DFT results

Q: What does DFT-r2SCAN give for Zn3BeSe4 [I-42m, tetragonal]?
A: The nearest neighbours (Be–Se) is 2.25 Å and the nearest neighbours (Zn–Se) is 2.44 Å.